DFT results

r2SCAN meta-GGA predicts that ScPt6Cu intermetallic in P4/mmm, No. 123 has a plasma frequency of 5.41 eV, an RMS Fermi velocity of 4.20 ×10⁵ m/s, a product of electrical resistivity ρ and carrier mean free path λ of 7.76 ×10⁻¹⁶ Ω m², a minimum plasma frequency of 5.15 eV, a largest principal plasma frequency of 5.53 eV and an electrical resistivity times electron mean free path (ρ·λ) for transport along the best axis of 7.52 ×10⁻¹⁶ Ω m².

r2SCAN meta-GGA predicts that ZrRhCuSn intermetallic in F-43m, No. 216 has a plasma frequency of 1.11 eV, an RMS Fermi velocity of 1.96 ×10⁵ m/s and a product of electrical resistivity ρ and carrier mean free path λ of 81.4 ×10⁻¹⁶ Ω m².

r2SCAN meta-GGA predicts that La4Pt3Au5 intermetallic in Pm, No. 6 has a plasma frequency of 3.10 eV, an RMS Fermi velocity of 4.36 ×10⁵ m/s, a product of electrical resistivity ρ and carrier mean free path λ of 23.8 ×10⁻¹⁶ Ω m², a minimum plasma frequency of 2.79 eV, a largest principal plasma frequency of 3.43 eV and an electrical resistivity times electron mean free path (ρ·λ) for transport along the best axis of 19.3 ×10⁻¹⁶ Ω m².

r2SCAN meta-GGA predicts that CuV3O8 in Cm has a plasma frequency of 0.81 eV, an RMS Fermi velocity of 0.86 ×10⁵ m/s, a product of electrical resistivity ρ and carrier mean free path λ of 75.2 ×10⁻¹⁶ Ω m², a minimum plasma frequency of 0.33 eV, a largest principal plasma frequency of 1.28 eV and an electrical resistivity times electron mean free path (ρ·λ) for transport along the best axis of 33.9 ×10⁻¹⁶ Ω m².

r2SCAN+rVV10 predicts that barium tin phosphide (Ba3SnP3) in Pnma, No. 62 has a plasma frequency of 2.34 eV, an RMS Fermi velocity of 9.79 ×10⁵ m/s, a product of electrical resistivity ρ and carrier mean free path λ of 87.5 ×10⁻¹⁶ Ω m², a minimum plasma frequency of 0.17 eV, a largest principal plasma frequency of 4.05 eV and an electrical resistivity times electron mean free path (ρ·λ) for transport along the best axis of 29.4 ×10⁻¹⁶ Ω m².

r2SCAN meta-GGA gives Y6MgAl3 intermetallic in P2_1/m, No. 11 a plasma frequency of 1.47 eV, an RMS Fermi velocity of 1.67 ×10⁵ m/s, a product of electrical resistivity ρ and carrier mean free path λ of 41.7 ×10⁻¹⁶ Ω m², a minimum plasma frequency of 1.20 eV, a largest principal plasma frequency of 1.68 eV and an electrical resistivity times electron mean free path (ρ·λ) for transport along the best axis of 35.6 ×10⁻¹⁶ Ω m².

r2SCAN meta-GGA predicts that ScMnSb2 in P4/nmm has a plasma frequency of 3.49 eV, an RMS Fermi velocity of 6.50 ×10⁵ m/s, a product of electrical resistivity ρ and carrier mean free path λ of 31.1 ×10⁻¹⁶ Ω m², a minimum plasma frequency of 1.02 eV, a largest principal plasma frequency of 4.21 eV and an electrical resistivity times electron mean free path (ρ·λ) for transport along the best axis of 21.8 ×10⁻¹⁶ Ω m².

r2SCAN meta-GGA gives Ag6Ga3Al2 in R-3m a plasma frequency of 7.63 eV, an RMS Fermi velocity of 10.9 ×10⁵ m/s, a product of electrical resistivity ρ and carrier mean free path λ of 9.66 ×10⁻¹⁶ Ω m², a minimum plasma frequency of 6.28 eV, a largest principal plasma frequency of 8.22 eV and an electrical resistivity times electron mean free path (ρ·λ) for transport along the best axis of 8.19 ×10⁻¹⁶ Ω m².